Computed values

Task: estimate the r2SCAN result for ZnScInF6 [P312].
Answer: high-frequency edge of the phonon DOS 536 cm⁻¹, highest zone-center longitudinal optical phonon frequency 536 cm⁻¹, DOS-weighted average phonon frequency ωav 232 cm⁻¹, Debye temp. (from avg. phonon frequency) 445 K and ZPE 43.2 meV/atom

Task: estimate the r2SCAN result for AgSrAs [P6_3/mmc] (remark: may be too low, without LO-TO splitting).
Answer: high-frequency edge of the phonon DOS 207 cm⁻¹

Q: What does r2SCAN+rVV10 give for C12H16Br2N2Na2O7S2 [C2]?
A: The high-frequency edge of the phonon DOS is 3718 cm⁻¹ and the highest zone-center longitudinal optical phonon frequency is 3718 cm⁻¹.

Q: What does r2SCAN+U give for GaFeNiO4 [Imma]?
A: The high-frequency edge of the phonon DOS is 717 cm⁻¹, the DOS-weighted average phonon frequency ωav is 371 cm⁻¹, the Debye temp. (from avg. phonon frequency) is 713 K, the largest gap in the vibrational density of states (VDOS) is 0 cm⁻¹, the ZPE is 69.1 meV/atom and the specific heat at constant volume at 298 K is 0.532 kJ/(kg K).

Task: estimate the r2SCAN+rVV10 result for KNH2 [P2_1/m].
Answer: high-frequency edge of the phonon DOS 3440 cm⁻¹, DOS-weighted average phonon frequency ωav 885 cm⁻¹, Debye temp. (from avg. phonon frequency) 1697 K, largest gap in the vibrational density of states (VDOS) 1745 cm⁻¹, ZPE 164.6 meV/atom and specific heat at constant volume at 298 K 1.17 kJ/(kg K)

Task: estimate the r2SCAN+rVV10 result for AlZnSbTe [R3m].
Answer: high-frequency edge of the phonon DOS 342 cm⁻¹, highest zone-center longitudinal optical phonon frequency 337 cm⁻¹, DOS-weighted average phonon frequency ωav 164 cm⁻¹, Debye temp. (from avg. phonon frequency) 315 K, largest gap in the vibrational density of states (VDOS) 80 cm⁻¹ and ZPE 30.5 meV/atom

Task: estimate the r2SCAN+rVV10 result for C5H3N3 [P2_12_12_1].
Answer: high-frequency edge of the phonon DOS 3231 cm⁻¹, DOS-weighted average phonon frequency ωav 1013 cm⁻¹, Debye temp. (from avg. phonon frequency) 1943 K, largest gap in the vibrational density of states (VDOS) 864 cm⁻¹, ZPE 188.4 meV/atom and specific heat at constant volume at 298 K 1.08 kJ/(kg K)

Task: estimate the r2SCAN+rVV10 result for W2VSe2S4 [P3m1] (remark: has imaginary modes; may be too low, without LO-TO splitting).
Answer: high-frequency edge of the phonon DOS 433 cm⁻¹

Q: What does r2SCAN give for Ag5PO4Te [P4/nmm]?
A: The high-frequency edge of the phonon DOS is 1017 cm⁻¹, the highest zone-center longitudinal optical phonon frequency is 1017 cm⁻¹, the DOS-weighted average phonon frequency ωav is 274 cm⁻¹, the Debye temp. (from avg. phonon frequency) is 525 K, the largest gap in the vibrational density of states (VDOS) is 337 cm⁻¹ and the ZPE is 50.9 meV/atom.

Q: What does r2SCAN+U give for WCrO3 [P2_1/c]?
A: The high-frequency edge of the phonon DOS is 707 cm⁻¹, the highest zone-center longitudinal optical phonon frequency is 707 cm⁻¹, the DOS-weighted average phonon frequency ωav is 361 cm⁻¹, the Debye temp. (from avg. phonon frequency) is 692 K, the largest gap in the vibrational density of states (VDOS) is 35 cm⁻¹ and the ZPE is 67.1 meV/atom.

Q: What does r2SCAN+U give for Ba3CoNb2O9 [P-3m1]?
A: The high-frequency edge of the phonon DOS is 797 cm⁻¹, the highest zone-center longitudinal optical phonon frequency is 786 cm⁻¹, the DOS-weighted average phonon frequency ωav is 300 cm⁻¹, the Debye temp. (from avg. phonon frequency) is 575 K, the largest gap in the vibrational density of states (VDOS) is 66 cm⁻¹ and the ZPE is 55.8 meV/atom.

Q: What does r2SCAN+rVV10 give for VAg3Se4 [P-43m]?
A: The high-frequency edge of the phonon DOS is 318 cm⁻¹, the highest zone-center longitudinal optical phonon frequency is 310 cm⁻¹, the DOS-weighted average phonon frequency ωav is 146 cm⁻¹, the Debye temp. (from avg. phonon frequency) is 279 K, the largest gap in the vibrational density of states (VDOS) is 89 cm⁻¹ and the ZPE is 27.1 meV/atom.

Task: estimate the r2SCAN result for ZnMg2O3 [Cmc2_1].
Answer: high-frequency edge of the phonon DOS 692 cm⁻¹, highest zone-center longitudinal optical phonon frequency 692 cm⁻¹, DOS-weighted average phonon frequency ωav 377 cm⁻¹, Debye temp. (from avg. phonon frequency) 723 K, largest gap in the vibrational density of states (VDOS) 9 cm⁻¹ and ZPE 70.1 meV/atom

Q: What does r2SCAN give for Al2Rb2Sb2O7 [P-3m1]?
A: The high-frequency edge of the phonon DOS is 1028 cm⁻¹, the highest zone-center longitudinal optical phonon frequency is 1028 cm⁻¹, the DOS-weighted average phonon frequency ωav is 351 cm⁻¹, the Debye temp. (from avg. phonon frequency) is 673 K, the largest gap in the vibrational density of states (VDOS) is 161 cm⁻¹ and the ZPE is 65.2 meV/atom.

Q: What does r2SCAN give for ErO3H3 [P6_3/m]?
A: The high-frequency edge of the phonon DOS is 3804 cm⁻¹, the highest zone-center longitudinal optical phonon frequency is 3804 cm⁻¹, the DOS-weighted average phonon frequency ωav is 889 cm⁻¹, the Debye temp. (from avg. phonon frequency) is 1706 K, the largest gap in the vibrational density of states (VDOS) is 2930 cm⁻¹ and the ZPE is 165.3 meV/atom.

Task: estimate the r2SCAN+rVV10 result for vacancy-ordered double perovskite Rb2TeCl6 [Fm-3m].
Answer: high-frequency edge of the phonon DOS 306 cm⁻¹, highest zone-center longitudinal optical phonon frequency 302 cm⁻¹, DOS-weighted average phonon frequency ωav 120 cm⁻¹, Debye temp. (from avg. phonon frequency) 231 K, largest gap in the vibrational density of states (VDOS) 83 cm⁻¹ and ZPE 22.4 meV/atom